Calculated properties

* Bi1 Cu3 Ni4 O12 (Im-3): DFT (r2SCAN) E_form -0.94 eV/atom
* YMoN3 (C2/c): DFT (r2SCAN) E_form -1.12 eV/atom
* Cu1 Pt1 Zr2 (P2₁/m): DFT (r2SCAN) E_form -0.69 eV/atom
* orthorhombic In₂Mo₃O₁₂: DFT (r2SCAN) E_form -2.04 eV/atom